DFT results

formula, space group, functional, "ε″ (interband, 0.5 eV)", "ε″ (interband, 0.75 eV)", "ε″ (interband, 1 eV)", "ε″ (interband, 1.25 eV)", "ε″ (interband, 1.5 eV)", "ε″ (interband, 2 eV)"
CrCoAs, "P-62m, hexagonal", r²SCAN, 19, 21, 29, 27, 21, 22